When orthorhombic Au₄PdY in Cmcm is calculated with HISS, the unit cell volume (24 atoms) is 445.5 Å³.